Computed values

| crystal | method | remark | result |
|---|---|---|---|
| a-Ge48Se27Te25 | r2SCAN+rVV10 | a learned potential made the glass | phonon heat capacity C_v(100 K) in the harmonic approximation 0.212 J/(g K); phonon heat capacity C_v(150 K) in the harmonic approximation 0.245 J/(g K); phonon heat capacity C_v(200 K) in the harmonic approximation 0.260 J/(g K); phonon heat capacity C_v(250 K) in the harmonic approximation 0.268 J/(g K); phonon heat capacity C_v(300 K) in the harmonic approximation 0.272 J/(g K); phonon heat capacity C_v(400 K) in the harmonic approximation 0.277 J/(g K) |
| a-Zn0.53Hf0.17Sn0.16In0.14O1.4 | r2SCAN+rVV10 | a learned potential made the glass | phonon heat capacity C_v(100 K) in the harmonic approximation 0.176 J/(g K); phonon heat capacity C_v(150 K) in the harmonic approximation 0.254 J/(g K); phonon heat capacity C_v(200 K) in the harmonic approximation 0.312 J/(g K); phonon heat capacity C_v(250 K) in the harmonic approximation 0.355 J/(g K); phonon heat capacity C_v(300 K) in the harmonic approximation 0.386 J/(g K); phonon heat capacity C_v(400 K) in the harmonic approximation 0.423 J/(g K) |
| amorphous Ga30In10Te60 | r2SCAN+rVV10 | a learned potential made the glass | phonon heat capacity C_v(500 K) in the harmonic approximation 0.226 J/(g K); phonon heat capacity C_v(600 K) in the harmonic approximation 0.227 J/(g K) |
| a-C19H16O7Si58 (ρ = 2.457 g/cm³) | r2SCAN+rVV10 | a learned potential made the glass | phonon heat capacity C_v(100 K) in the harmonic approximation 0.237 J/(g K); phonon heat capacity C_v(150 K) in the harmonic approximation 0.410 J/(g K); phonon heat capacity C_v(200 K) in the harmonic approximation 0.560 J/(g K); phonon heat capacity C_v(250 K) in the harmonic approximation 0.683 J/(g K); phonon heat capacity C_v(300 K) in the harmonic approximation 0.780 J/(g K); phonon heat capacity C_v(400 K) in the harmonic approximation 0.916 J/(g K) |